crystal, space group, theory, remark, result
NaBiS2, I41/amd, GGA-PBEsol, -, unit cell volume 366.9 Å³; number of formula units Z 4
SbGa3N2P2, "P3m1, no. 156", r²SCAN, -, volume of the conventional unit cell 132.6 Å³; number of atoms in the cell 8
Ba2TiIrO6 (barium titanium iridium oxide), "Fm-3m, no. 225", r²SCAN, -, unit cell volume 512.8 Å³; number of formula units Z 4
Ti2ZrMoS8 (titanium zirconium molybdenum sulfide), "C2/m, no. 12", MACE-MPA-0 (machine-learned potential), -, conventional cell volume (24 atoms) 485.3 Å³
KCaI3 (potassium calcium iodide), "Pm-3m, no. 221", MACE-MPA-0 (machine-learned potential), -, volume of the conventional unit cell 236.2 Å³; number of formula units Z 1; volume per atom 47.24 Å³
LuNiC2 (lutetium nickel carbide), "Amm2, no. 38", r2SCAN+D3, -, unit cell volume 90.16 Å³; number of atoms in the cell 8
Ba2FeI6 (barium iron iodide), "Fm-3m, no. 225", MACE-MPA-0 (machine-learned potential), -, cell volume (Z = 4) 1394 Å³; volume per atom 38.73 Å³
BaRuO4, Cc, r²SCAN, -, unit-cell volume (Z = 4) 395.8 Å³; volume per atom 16.49 Å³
CsRb3K2As2 (cesium rubidium potassium arsenide), "P3m1, no. 156", BEEF-vdW, -, cell volume V 362.7 Å³; number of formula units Z 1
fluorite-type HgF2, -, r2SCAN+rVV10, -, unit cell volume (Z = 4) 168.2 Å³; volume per atom 14.02 Å³
ZnGa2GeN4, "Pmn2_1, no. 31", r2SCAN+rVV10, -, volume of the conventional unit cell 181.4 Å³; number of atoms in the cell 16; volume per atom 11.34 Å³
CaI2 (calcium iodide), "P-62m, no. 189", GGA-PBEsol, -, cell volume V (9 atoms) 297.9 Å³
Cd2NF, I41/amd, HSE06+D3, -, cell volume V 226.1 Å³; number of atoms in the cell 16; volume per atom 14.13 Å³
La2IrO6 (lanthanum iridium oxide), "P2_1/c, no. 14", r²SCAN, -, volume of the unit cell (Z = 2) 264.1 Å³
KRbLaYTe4, "P2/m, no. 10", DFT-LDA, -, unit cell volume 283.4 Å³; number of atoms in the cell 8
BaAl2Ge2 (barium aluminum germanide), "I4/mmm, no. 139", GGA-PBE, -, unit-cell volume 238.0 Å³; number of atoms in the cell 10
intermetallic Lu3PdNi2, "P4/mmm, no. 123", r2SCAN+rVV10, -, conventional cell volume (Z = 1) 108.4 Å³; volume per atom 18.07 Å³
Sr2LaNbO6 (strontium lanthanum niobium oxide), "P4/mmm, no. 123", r²SCAN, -, unit-cell volume (10 atoms) 161.2 Å³
ordered Zr0.25Ti0.75O2, "P2/c, no. 13", HSE, -, cell volume 249.4 Å³; number of atoms in the cell 24
rock salt GeSe, -, SCAN, -, unit-cell volume (8 atoms) 175.8 Å³
Pb3Ge2S5, "R-3m, no. 166", GGA-PBEsol, -, conventional cell volume (hexagonal axes) 686.4 Å³; number of formula units Z 3
LiLuAu2Cl6, P-1, r²SCAN, -, unit-cell volume (20 atoms) 526.2 Å³
LiBeSb (lithium beryllium antimonide), "P4/nmm, no. 129", rSCAN, -, unit-cell volume 109.0 Å³; number of formula units Z 2
WSnSe4 (tungsten tin selenide), "P-6m2, no. 187", rev-vdW-DF2, -, cell volume V 138.4 Å³; number of formula units Z 1
intermetallic LaPrPt10, "Immm, no. 71", r²SCAN, -, cell volume V (Z = 2) 446.2 Å³
YB4 (yttrium boride), "P4/mbm, no. 127", PBE+D3, -, unit cell volume (Z = 4) 198.0 Å³; volume per atom 9.900 Å³
intermetallic Ca3Mg2, "P4/mbm, no. 127", SevenNet-l3i5 (machine-learned potential), doubtful: it relaxed to a cell whose proportions differ from the given one's by over 8%, conventional cell volume (10 atoms) 346.3 Å³; volume per atom 34.63 Å³
Ir3Ag4Cu, P2/m, SevenNet-0 (machine-learned potential), -, conventional cell volume 127.6 Å³; number of atoms in the cell 8
B3AlNAs2P, "Amm2, no. 38", HSE, -, cell volume (Z = 2) 200.9 Å³; volume per atom 12.56 Å³
ordered Hf0.4Zr0.6C, "R-3m, no. 166", MACE-MPA-0 (machine-learned potential), -, unit-cell volume (hexagonal axes) 389.0 Å³; number of atoms in the cell 30
CaScPuO6 (calcium scandium plutonium oxide), "P-31c, no. 163", r²SCAN, -, cell volume V (Z = 2) 251.6 Å³; volume per atom 13.98 Å³
ordered GeS0.125Te0.875, "Pmmm, no. 47", PET-OMAD-S (machine-learned potential), -, unit cell volume 398.3 Å³; number of atoms in the cell 16; volume per atom 24.89 Å³